Computed values

With PBEsol+DMFT, we obtain for Ni1 Ta2 W3 (C2) (at p = 8 GPa) a Sommerfeld constant of 13.644 mJ/(mol K²).